| Compound | Symmetry | Case | Functional | Remark | Result | measured |
|---|---|---|---|---|---|---|
| Y3TaO7(100) covered by ScNiSb(110) | - | - | r2SCAN+rVV10 with HSE06 band edges | - | hole barrier from the film into the substrate 3.91 eV; electron barrier from the substrate into the film -0.79 eV | - |
| RbK3Np2Se6 | C2/m | - | DFT-HSE06 | - | calculated bandgap 1.76 eV | - |
| In3GaAlAs5 | R3m | - | vdW-DF3-opt2 | - | ΔEf -0.25 eV/atom | - |
| Zr2Fe3Ir | R-3m | - | DFT-r2SCAN | - | ΔEf -0.43 eV/atom | - |
| Y3O3Se | R-3 | - | r2SCAN + SOC | - | spin splitting ΔEVB 0.00 meV; valence-band spin-splitting coefficient α 0.00 eV Å; conduction-band spin splitting 0.00 meV; spin-splitting strength α in the conduction band 0.00 eV Å | - |
| Cs2CdSnTe4 | I-42m | - | r2SCAN+rVV10 | - | 11 component of the elastic stiffness tensor in Voigt notation 31.8 GPa; 12 component of the elastic stiffness tensor in Voigt notation 11.3 GPa; 13 component of the elastic stiffness tensor in Voigt notation 9.3 GPa; 33 component of the elastic stiffness tensor in Voigt notation 50.1 GPa; 44 component of the elastic stiffness tensor in Voigt notation 10.5 GPa; 66 component of the elastic stiffness tensor in Voigt notation 7.3 GPa | - |
| C2H3AgN4 | C2/c | - | r2SCAN+rVV10 | without LO-TO splitting | highest Γ-point phonon frequency 3126 cm⁻¹ | - |
| Y3RhPt2Zn2Sn | Amm2 | - | DFT-r2SCAN | - | N_4d(EF) of Y in states/(eV·Y atom) 0.90; N_4d(EF) of Rh in states/(eV·Rh atom) 0.50; N_5d(EF) of Pt in states/(eV·Pt atom) 0.16; N_3d(EF) of Zn in states/(eV·Zn atom) 0.009; N_5s(EF) of Sn in states/(eV·Sn atom) 0.033; N_5p(EF) of Sn in states/(eV·Sn atom) 0.60 | - |
| amorphous SiZrCaOxNy (Si:Zr:Ca = 73:20:7, O:N = 58:42) | - | - | r2SCAN+rVV10 | a learned potential made the glass | harmonic cV at 500 K 0.792 J/g·K; harmonic cV at 600 K 0.840 J/g·K | - |
| CaMg5P4 | P-3m1 | - | DFT-r2SCAN | - | average volume of calcium atoms by Bader partitioning 13.9 Å3; average volume of magnesium atoms by Bader partitioning 6.4 Å3; average volume of phosphorus atoms by Bader partitioning 39.8 Å3 | - |
| La2PdN2 | I4/mmm | - | r2SCAN shifted to the HSE06 gap | - | calculated absorption edge offset above Eg 0.00 eV; direct absorption onset at α = 10 μm⁻¹ 1.22 eV; direct optical absorption coefficient α at λ = 589 nm 28 per μm; η_max of an ideal 0.5 μm thick solar cell (direct transitions only) 21.4 % | - |
| Ba3Al2(PO4)4 | P-1 | - | DFT-r2SCAN | - | average volume of barium atoms by Bader partitioning 24.3 Å3; average volume of aluminum atoms by Bader partitioning 3.5 Å3; average volume of phosphorus atoms by Bader partitioning 2.8 Å3; average volume of oxygen atoms by Bader partitioning 16.4 Å3 | - |
| Ca4PdSn | C2/c | - | DFT-r2SCAN | - | magnetization 0.017 T; spin polarization P at the Fermi energy 15 % | - |
| NbAlN2 | I41/amd | - | DFT-HSE06 | - | V/N 9.6 Å³ per atom | - |
| ThHf2O6 | C2/m | - | PBE0 | without LO-TO splitting | highest Γ-point phonon frequency 735 cm⁻¹ | - |
| NiTeO4 | P2/m | - | r2SCAN+U+rVV10 | - | number of electrons in occupied 2p states per O atom 5.0; normalized first moment of the occupied O 2p projected density of states about the VBM -3.44 eV | - |
| CrPt3 | I4/mmm | with the lattice vectors of CrAu3 | DFT-PBEsol | - | net magnetization 0.65 μB per atom | unstrained CrPt3 (Cu3Au type, Pm-3m): saturation moment per atom 0.545 μB (0 K, ordered state) |
| Ca2Ag3Zn4In | P-4m2 | - | DFT-r2SCAN | - | density of states at the Fermi energy 0.48 per eV per atom | - |
| CuCrSnS4 | Imma | at 300 K | DFT-r2SCAN | - | lattice thermal conductivity along the a axis 8.9 W/m·K; κL along b 8.4 W/m·K; κ_lat (c axis) 8.3 W/m·K | - |
| BaAuPuS3 | Cmcm | - | DFT-r2SCAN | - | magnetization 0.39 T | - |
| Rb6InP3 | P1 | - | r2SCAN+rVV10 | - | V/N 35.8 Å³ per atom | - |
| TiTa2B6 | P6/mmm | - | DFT-r2SCAN | - | ε′(633 nm) -10; imaginary part of the relative permittivity at 633 nm 17 | - |
| ZrCrAs | P-62m | - | DFT-r2SCAN | - | mean atomic spin moment of chromium including its induced spin density 2.5 μ_B | - |
| Sc4Nb2N3S3 | C2/c | - | DFT-r2SCAN | - | number of electrons in occupied 3d states per Sc atom 1.6; occupied Sc 3d band center relative to the Fermi level -3.85 eV; number of electrons in occupied 4d states per Nb atom 3.8; occupied Nb 4d band center relative to the Fermi level -3.39 eV; number of electrons in occupied 2p states per N atom 4.2; occupied N 2p band center relative to the Fermi level -5.09 eV | - |